DFT results

rhombohedral La₂ZnFeO₆ [R3̄] | r2SCAN+U | volume of the unit cell (hexagonal axes): 359.7 Å³ | number of formula units Z: 3